Computed values

r²SCAN run on Ru2Pr2O7 (Fd-3m) finished: Curie-Weiss temperature ΘCW (4f moments not included) = -504 K